In6Ga2Sn [C2/m] by r2SCAN → volume-specific absorption cross-section σ_abs/V of a small sphere in H₂O (400–700 nm) 3.9 μm²/μm³, volume-specific absorption cross-section σ_abs/V of a small sphere in H₂O (700–1350 nm) 1.0 μm²/μm³
NaRe2O2F6 [C2/m] by r2SCAN → volume-specific absorption cross-section σ_abs/V of a small sphere in H₂O (400–700 nm) 39 μm²/μm³, volume-specific absorption cross-section σ_abs/V of a small sphere in H₂O (700–1350 nm) 1.5 μm²/μm³
orthorhombic ZrAt2Br [Cmcm, No. 63] by r²SCAN+rVV10 → volume-specific absorption cross-section σ_abs/V of a small sphere in H₂O (400–700 nm) 4.4 μm²/μm³, volume-specific absorption cross-section σ_abs/V of a small sphere in H₂O (700–1350 nm) 9.3 μm²/μm³
orthorhombic CaAg2GaAl [Imm2, No. 44] by r2SCAN → volume-specific absorption cross-section σ_abs/V of a small sphere in H₂O (400–700 nm) 25 μm²/μm³, volume-specific absorption cross-section σ_abs/V of a small sphere in H₂O (700–1350 nm) 5.5 μm²/μm³
orthorhombic SnTe2Se [Cmcm, No. 63] by r²SCAN+rVV10 → volume-specific absorption cross-section σ_abs/V of a small sphere in H₂O (400–700 nm) 10 μm²/μm³, volume-specific absorption cross-section σ_abs/V of a small sphere in H₂O (700–1350 nm) 4.9 μm²/μm³
Mg3Pt2 [P-3m1] by r2SCAN → volume-specific absorption cross-section σ_abs/V of a small sphere in H₂O (400–700 nm) 21 μm²/μm³, volume-specific absorption cross-section σ_abs/V of a small sphere in H₂O (700–1350 nm) 5.4 μm²/μm³
tetragonal Ba2C [P4/mmm, No. 123] by r2SCAN → volume-specific absorption cross-section σ_abs/V of a small sphere in H₂O (400–700 nm) 43 μm²/μm³, volume-specific absorption cross-section σ_abs/V of a small sphere in H₂O (700–1350 nm) 14 μm²/μm³
orthorhombic Sc2AgZn3 [Pmm2, No. 25] by r2SCAN → volume-specific absorption cross-section σ_abs/V of a small sphere in H₂O (400–700 nm) 26 μm²/μm³, volume-specific absorption cross-section σ_abs/V of a small sphere in H₂O (700–1350 nm) 5.6 μm²/μm³
orthorhombic SmAuAl [Pnma, No. 62] by r2SCAN → volume-specific absorption cross-section σ_abs/V of a small sphere in H₂O (400–700 nm) 22 μm²/μm³, volume-specific absorption cross-section σ_abs/V of a small sphere in H₂O (700–1350 nm) 5.6 μm²/μm³
tetragonal YSc2In [P4/mmm, No. 123] by r2SCAN → volume-specific absorption cross-section σ_abs/V of a small sphere in H₂O (400–700 nm) 24 μm²/μm³, volume-specific absorption cross-section σ_abs/V of a small sphere in H₂O (700–1350 nm) 5.3 μm²/μm³
orthorhombic BaAu2Ga [Pnma, No. 62] by r2SCAN → volume-specific absorption cross-section σ_abs/V of a small sphere in H₂O (400–700 nm) 20 μm²/μm³, volume-specific absorption cross-section σ_abs/V of a small sphere in H₂O (700–1350 nm) 5.6 μm²/μm³
orthorhombic MgAu3Ga [Pmmn, No. 59] by r2SCAN → volume-specific absorption cross-section σ_abs/V of a small sphere in H₂O (400–700 nm) 21 μm²/μm³, volume-specific absorption cross-section σ_abs/V of a small sphere in H₂O (700–1350 nm) 4.2 μm²/μm³
tetragonal CsBeP [P4/nmm, No. 129] by r²SCAN+rVV10 → volume-specific absorption cross-section σ_abs/V of a small sphere in H₂O (400–700 nm) 7.2 μm²/μm³, volume-specific absorption cross-section σ_abs/V of a small sphere in H₂O (700–1350 nm) 6.6 μm²/μm³
rhombohedral PdTi3Se6 [R-3, No. 148] by r2SCAN → volume-specific absorption cross-section σ_abs/V of a small sphere in H₂O (400–700 nm) 16 μm²/μm³, volume-specific absorption cross-section σ_abs/V of a small sphere in H₂O (700–1350 nm) 7.4 μm²/μm³
cubic MgCu3 [Pm-3m, No. 221] by r2SCAN → volume-specific absorption cross-section σ_abs/V of a small sphere in H₂O (400–700 nm) 26 μm²/μm³, volume-specific absorption cross-section σ_abs/V of a small sphere in H₂O (700–1350 nm) 0.80 μm²/μm³
Hf3Cu4Si4 [Immm] by r2SCAN → volume-specific absorption cross-section σ_abs/V of a small sphere in H₂O (400–700 nm) 14 μm²/μm³, volume-specific absorption cross-section σ_abs/V of a small sphere in H₂O (700–1350 nm) 6.3 μm²/μm³
hexagonal Zr3NiRhAuAl3 [P-6, No. 174] by r2SCAN → volume-specific absorption cross-section σ_abs/V of a small sphere in H₂O (400–700 nm) 13 μm²/μm³, volume-specific absorption cross-section σ_abs/V of a small sphere in H₂O (700–1350 nm) 3.7 μm²/μm³
monoclinic Ta3NbC [C2/m, No. 12] by r2SCAN → volume-specific absorption cross-section σ_abs/V of a small sphere in H₂O (400–700 nm) 14 μm²/μm³, volume-specific absorption cross-section σ_abs/V of a small sphere in H₂O (700–1350 nm) 4.4 μm²/μm³
ScMg3Pt4 [Pmma] by r2SCAN → volume-specific absorption cross-section σ_abs/V of a small sphere in H₂O (400–700 nm) 22 μm²/μm³, volume-specific absorption cross-section σ_abs/V of a small sphere in H₂O (700–1350 nm) 4.0 μm²/μm³
Mg2Rh9Ir [P4/mmm] by r2SCAN → volume-specific absorption cross-section σ_abs/V of a small sphere in H₂O (400–700 nm) 8.8 μm²/μm³, volume-specific absorption cross-section σ_abs/V of a small sphere in H₂O (700–1350 nm) 1.9 μm²/μm³
tetragonal VCuSi2 [P4/nmm, No. 129] by r2SCAN → volume-specific absorption cross-section σ_abs/V of a small sphere in H₂O (400–700 nm) 10 μm²/μm³, volume-specific absorption cross-section σ_abs/V of a small sphere in H₂O (700–1350 nm) 2.8 μm²/μm³
tetragonal URu2Rh [P4/mmm, No. 123] by r2SCAN → volume-specific absorption cross-section σ_abs/V of a small sphere in H₂O (400–700 nm) 7.4 μm²/μm³, volume-specific absorption cross-section σ_abs/V of a small sphere in H₂O (700–1350 nm) 2.9 μm²/μm³
orthorhombic PbSn2Po3 [Immm, No. 71] by r²SCAN+rVV10 → volume-specific absorption cross-section σ_abs/V of a small sphere in H₂O (400–700 nm) 6.4 μm²/μm³, volume-specific absorption cross-section σ_abs/V of a small sphere in H₂O (700–1350 nm) 1.3 μm²/μm³
orthorhombic Ca4Cu3Ag [Pmm2, No. 25] by r2SCAN → volume-specific absorption cross-section σ_abs/V of a small sphere in H₂O (400–700 nm) 39 μm²/μm³, volume-specific absorption cross-section σ_abs/V of a small sphere in H₂O (700–1350 nm) 6.1 μm²/μm³
cubic Ba3Mg4Au4 [I-43m, No. 217] by r2SCAN → volume-specific absorption cross-section σ_abs/V of a small sphere in H₂O (400–700 nm) 38 μm²/μm³, volume-specific absorption cross-section σ_abs/V of a small sphere in H₂O (700–1350 nm) 5.6 μm²/μm³
Hf3CuAl3Ge2 [P-62m] by r2SCAN → volume-specific absorption cross-section σ_abs/V of a small sphere in H₂O (400–700 nm) 10 μm²/μm³, volume-specific absorption cross-section σ_abs/V of a small sphere in H₂O (700–1350 nm) 4.1 μm²/μm³
orthorhombic Pd2PtTe2 [Ibam, No. 72] by r2SCAN → volume-specific absorption cross-section σ_abs/V of a small sphere in H₂O (400–700 nm) 20 μm²/μm³, volume-specific absorption cross-section σ_abs/V of a small sphere in H₂O (700–1350 nm) 5.8 μm²/μm³
tetragonal Ir3ZnIn2 [P4/mmm, No. 123] by r2SCAN → volume-specific absorption cross-section σ_abs/V of a small sphere in H₂O (400–700 nm) 16 μm²/μm³, volume-specific absorption cross-section σ_abs/V of a small sphere in H₂O (700–1350 nm) 6.4 μm²/μm³
orthorhombic Ca2SnBi5 [Cmmm, No. 65] by r²SCAN+rVV10 → volume-specific absorption cross-section σ_abs/V of a small sphere in H₂O (400–700 nm) 14 μm²/μm³, volume-specific absorption cross-section σ_abs/V of a small sphere in H₂O (700–1350 nm) 2.3 μm²/μm³
tetragonal AgAu5Bi [P4/mmm, No. 123] by r2SCAN → volume-specific absorption cross-section σ_abs/V of a small sphere in H₂O (400–700 nm) 21 μm²/μm³, volume-specific absorption cross-section σ_abs/V of a small sphere in H₂O (700–1350 nm) 2.9 μm²/μm³
Sc2PdPt9 [P4/mmm] by r2SCAN → volume-specific absorption cross-section σ_abs/V of a small sphere in H₂O (400–700 nm) 12 μm²/μm³, volume-specific absorption cross-section σ_abs/V of a small sphere in H₂O (700–1350 nm) 4.2 μm²/μm³
rhombohedral NbBe3 [R-3m, No. 166] by r2SCAN → volume-specific absorption cross-section σ_abs/V of a small sphere in H₂O (400–700 nm) 12 μm²/μm³, volume-specific absorption cross-section σ_abs/V of a small sphere in H₂O (700–1350 nm) 4.4 μm²/μm³